First-principles data

Ag2SnSe3 [Cmc21, #36] | r2SCAN+rVV10 | non-polar reference's energy above the crystal 90.3 meV/atom
Ba2TeO5 [C2, #5] | r²SCAN | non-polar reference's energy above the crystal 33.5 meV/atom